First-principles data

hexagonal CuO₂Rh in P6₃/mmc, hexagonal was studied in r²SCAN, where its energy above hull equals 0.0 meV/atom, its cohesive energy equals 4.55 eV/atom and its density equals 7.04 g/cm³.
KSi2BO6 in P212121 was studied in r²SCAN, where its energy above hull equals 0.0 meV/atom, its cohesive energy equals 6.19 eV/atom and its density equals 2.74 g/cm³.
Within r2SCAN+U, tetragonal CeLi₂MoO₄ in I4̄m2, tetragonal (remark: One compound that might be among its lowest competing phases, LiCe9Mo16O35 (space group C2/m, with 61 atoms in its primitive cell), went uncalculated, so the energy above the hull may be too low) is found to have an energy above hull of 140 meV/atom.
U2PH2Se in P-3m1 was studied in r²SCAN, where its energy above hull equals 0.0 meV/atom, its cohesive energy equals 4.73 eV/atom, its density equals 9.71 g/cm³ and its formation energy with spin-orbit coupling equals -1.138 eV/atom.
Within r²SCAN, monoclinic Ca₂O₆ScTa in P2₁/c, monoclinic is found to have an energy above hull of 0.0 meV/atom, a cohesive energy of 6.82 eV/atom, a density of 5.48 g/cm³ and a formation energy with spin-orbit coupling of -3.501 eV/atom.
Within r2SCAN+rVV10, Fr2PtSe2 in Immm is found to have an energy above hull of 0.0 meV/atom, a density of 8.08 g/cm³ and a formation energy with spin-orbit coupling of -1.013 eV/atom.
Within r2SCAN+rVV10, hexagonal CsSSeY in P6₃mc, hexagonal is found to have an energy above hull of 4 meV/atom, a cohesive energy of 4.83 eV/atom and a density of 4.58 g/cm³.
Within r2SCAN+rVV10, Cs4Au2BiAs in Amm2 is found to have an energy above hull of 3 meV/atom, a cohesive energy of 2.62 eV/atom, a density of 6.45 g/cm³ and a formation energy with spin-orbit coupling of -0.563 eV/atom.
Within r2SCAN+rVV10, monoclinic K₂NdPmS₄ in P2/m, monoclinic (remark: 4f levels left out) is found to have an energy above hull of 0.0 meV/atom and a density of 3.78 g/cm³.
Within r²SCAN, rhombohedral Ho₃Na₃S₈Sn in R3̄m, rhombohedral (remark: 4f levels left out) is found to have an energy above hull of 20 meV/atom, a density of 4.42 g/cm³ and a formation energy with spin-orbit coupling of -1.794 eV/atom.
Within r2SCAN+U+rVV10, hexagonal HgI₃Ti in P6̄c2, hexagonal is found to have an energy above hull of 122 meV/atom, a density of 4.98 g/cm³ and a formation energy with spin-orbit coupling of -0.599 eV/atom.
Within r²SCAN, hexagonal N₄Na₆W in P6₃mc, hexagonal is found to have an energy above hull of 0.0 meV/atom, a cohesive energy of 3.50 eV/atom, a density of 3.89 g/cm³ and a formation energy with spin-orbit coupling of -0.445 eV/atom.
Within r²SCAN, orthorhombic Fe₂ScSi₂ in Pbcm, orthorhombic is found to have an energy above hull of 0.0 meV/atom, a cohesive energy of 5.11 eV/atom and a density of 5.37 g/cm³.
Within r²SCAN, La2PtO2 in I4/mmm is found to have an energy above hull of 94 meV/atom, a cohesive energy of 6.61 eV/atom, a density of 8.36 g/cm³ and a formation energy with spin-orbit coupling of -2.729 eV/atom.
Within r2SCAN+rVV10, tetragonal KTbTe₄ in P4/nbm, tetragonal (remark: 4f levels left out) is found to have an energy above hull of 0.0 meV/atom, a density of 5.85 g/cm³ and a formation energy with spin-orbit coupling of -1.100 eV/atom.
MgTe in P42/mnm was studied in r2SCAN+rVV10, where its energy above hull equals 38 meV/atom, its cohesive energy equals 3.15 eV/atom, its density equals 3.63 g/cm³ and its formation energy with spin-orbit coupling equals -0.982 eV/atom. As measured, MgTe (phase not stated) has a cohesive energy of 571 kJ/mol (heats of formation) and a formation enthalpy of -50 kcal/mol, or -1.08 eV/atom (298 K). As measured, MgTe (wurtzite, P63mc) has a density of 3.85 g/cm³.
monoclinic B₂Li₃LuO₆ in P2₁/c, monoclinic was studied in r²SCAN, where its energy above hull equals 7 meV/atom, its cohesive energy equals 6.00 eV/atom and its density equals 4.28 g/cm³.
Within r2SCAN+U, gadolinium iron garnet (Fe₅Gd₃O₁₂) is found to have an energy above hull of 0.0 meV/atom and a density of 6.44 g/cm³. In the lab, it shows a density of 6.47 g/cm³ (garnet, powder, X-ray density, glycine/nitrate ratio 1, X-ray diffraction).
Within r²SCAN, monoclinic Cu₂HfSe₃ in C2/m, monoclinic is found to have an energy above hull of 0.0 meV/atom, a cohesive energy of 4.48 eV/atom, a density of 7.18 g/cm³ and a formation energy with spin-orbit coupling of -0.855 eV/atom.
Within r²SCAN, orthorhombic BaO₅RhSr₂ in Immm, orthorhombic is found to have an energy above hull of 0.0 meV/atom, a cohesive energy of 5.19 eV/atom and a density of 6.06 g/cm³.
orthorhombic Ga₅P₃SSe₂ in Pmm2, orthorhombic was studied in r²SCAN, where its energy above hull equals 5 meV/atom, its cohesive energy equals 3.56 eV/atom and its density equals 4.34 g/cm³.
Within r²SCAN, β-CuGaO₂ is found to have an energy above hull of 174 meV/atom, a cohesive energy of 4.44 eV/atom and a density of 5.76 g/cm³. Experimentally, CuGaO2 (R-3m) has a density of 6.034 g/cm³ (X-ray).
Within r2SCAN+rVV10, tetragonal SeTeZn₂ in P4̄m2, tetragonal is found to have an energy above hull of 25 meV/atom, a cohesive energy of 2.80 eV/atom, a density of 5.56 g/cm³ and a formation energy with spin-orbit coupling of -0.651 eV/atom.
Within r2SCAN+rVV10, trigonal CsI₆MgY in P312, trigonal is found to have an energy above hull of 48 meV/atom, a cohesive energy of 3.24 eV/atom, a density of 3.89 g/cm³ and a formation energy with spin-orbit coupling of -1.479 eV/atom.
Within r²SCAN, monoclinic O₁₂Si₄Tl₂U in C2/c, monoclinic is found to have an energy above hull of 0.0 meV/atom, a cohesive energy of 6.04 eV/atom, a density of 5.19 g/cm³ and a formation energy with spin-orbit coupling of -2.745 eV/atom.
MgMnF4 in Cmmm was studied in r2SCAN+U, where its energy above hull equals 13 meV/atom and its density equals 3.57 g/cm³.
Within r²SCAN, monoclinic BaF₈TiTl₂ in P2/m, monoclinic is found to have an energy above hull of 80 meV/atom, a cohesive energy of 4.71 eV/atom, a density of 5.59 g/cm³ and a formation energy with spin-orbit coupling of -3.183 eV/atom.
monoclinic Ag₂Cl₆Co in P2₁/c, monoclinic was studied in r2SCAN+U, where its energy above hull equals 25 meV/atom and its density equals 3.80 g/cm³.
Within r2SCAN+rVV10, triclinic Cl₄TcTl in P1̄, triclinic is found to have an energy above hull of 65 meV/atom, a cohesive energy of 3.46 eV/atom, a density of 4.66 g/cm³ and a formation energy with spin-orbit coupling of -1.049 eV/atom.
orthorhombic AcClI₂ in Cmcm, orthorhombic was studied in r2SCAN+rVV10, where its energy above hull equals 41 meV/atom, its cohesive energy equals 4.19 eV/atom, its density equals 5.51 g/cm³ and its formation energy with spin-orbit coupling equals -2.160 eV/atom.
Na2Sc2ZrS6 in C2/m was studied in r²SCAN, where its energy above hull equals 0.0 meV/atom, its cohesive energy equals 5.02 eV/atom and its density equals 2.89 g/cm³.
tetragonal N₂Sr₂Zn in I4/mmm, tetragonal was studied in r²SCAN, where its energy above hull equals 0.0 meV/atom, its cohesive energy equals 3.65 eV/atom and its density equals 4.70 g/cm³.